Simulation summary

We ran r2SCAN+rVV10 with HSE06 band edges on a H interstitial in InSiS3 in C2/m, no. 12 (at the allowed chemical potentials that minimize its formation energy) (remark: further charges may be stable) and found that its energy of formation for net charge +1 with the electron chemical potential at the VBM is 0.09 eV and its energy of formation for net charge -1 with the electron chemical potential at the VBM is 2.97 eV.
When Ca2Ga6O11 in Pnnm, no. 58 is calculated with PBE0, the computed electronic band gap is 5.24 eV.
We ran r2SCAN with HSE06 band edges on MoIr3 on 3C-SiC(001) (remark: this method failed its lab check) and found that its n-type SBH is 0.82 eV and its p-type SBH is 1.40 eV.
We ran r2SCAN+rVV10 on C2H8CaO6P2 in C2/c, no. 15 and found that its principal component of the electric field gradient at the calcium site is 2.53 ×10²¹ V/m², its Ca quadrupolar asymmetry parameter η_Q is 0.97, its absolute value of eQV_zz/h at the calcium nucleus is 2.50 MHz, its position of the highest-frequency peak in the calcium NQR spectrum is 0.481 MHz, its principal component of the electric field gradient at the carbon site is 0.22 ×10²¹ V/m² and its C quadrupolar asymmetry parameter η_Q is 0.86.
We ran DFT (PBEsol) on Ag6Cu in R-3, no. 148 and found that its electronic DOS in a window of about ±0.2 eV centered on the Fermi energy is 0.265 states/eV per atom, its VRH shear modulus G is 30.62 GPa, its Young's modulus (Voigt–Reuss–Hill average) is 84.85 GPa, its second-order elastic constant C11 is 178.0 GPa, its second-order elastic constant C12 is 101.8 GPa and its second-order elastic constant C13 is 89.46 GPa.
We ran HSE06 with spin–orbit coupling on AgZnGaSe3 in Cm, no. 8 and found that its intrinsic carrier concentration n_i at T = 900 K is 3e+16 per cm³.
When CuB4O7 in Cmcm, no. 63 is calculated with DFT (r2SCAN), the rms vibrational amplitude of Cu in the a direction at 298 K is 0.055 Å, the b-axis RMS displacement of Cu at 298 K is 0.078 Å, the u_rms of Cu along c at 298 K is 0.052 Å, the rms vibrational amplitude of B in the a direction at 298 K is 0.056 Å, the b-axis RMS displacement of B at 298 K is 0.058 Å and the u_rms of B along c at 298 K is 0.056 Å.
When BaAlSi in P-6m2 is calculated with DFT (r2SCAN), the Re ε_r at 633 nm wavelength is 10 and the imaginary permittivity ε″ at 633 nm is 10.
We ran rVV10 on Sc2Sb2S3Te3 in R-3m, no. 166 and found that its lowest q = 0 optical phonon frequency ν_opt (minus sign if imaginary) is 16.89 cm⁻¹.
When Cs2CaZn2S4 in C2/m (-1% uniaxial strain along [010]) is calculated with hybrid DFT (HSE06), the maximum first-shell Zn–neighbour separation r_max is 2.447 Å and the average transverse strain is 0.224 %.
When C12H12F6N2O4Si in P2_1/c, no. 14 is calculated with r2SCAN+rVV10, the first-neighbor distance r(H–O) is 1.00 Å, the first-neighbor distance r(N–H) is 1.04 Å, the first-neighbor distance r(H–C) is 1.08 Å, the first-neighbor distance r(C–O) is 1.21 Å, the first-neighbor distance r(N–C) is 1.33 Å and the first-neighbor distance r(H–F) is 1.56 Å.
When Au4Bi3Sb in I4/mmm, no. 139 is calculated with PET-OMat-S (machine-learned potential), the bulk modulus is 74 GPa.